{"compound": "NiAs-type MgTe", "space_group": "P63/mmc", "method": "r2SCAN with spin–orbit coupling", "remark": "The undoped crystal's own electrons and holes change the coefficient by 10 μV/K or more up to 10¹⁸ per cm³ at 900 K, and the second set's often at heavier doping and lower temperature too. Those values hang on the gap, and on giving electrons and holes the same relaxation time. r2SCAN usually makes a gap too narrow. HSE06 gives these bands a gap of 1.24 eV", "undoped conductivity over relaxation time (600 K) [×10¹⁸ per Ω m s]": 7e-05, "undoped conductivity over relaxation time (900 K) [×10¹⁸ per Ω m s]": 0.0057}
{"compound": "Mg₆ZnFeO₈", "space_group": "#123", "method": "r²SCAN", "Neel temperature [K]": 118, "mean field temperature [K]": 275, "Curie Weiss temperature [K]": -262, "magnon bandwidth [meV]": 37, "fastest magnon speed [km/s]": 17}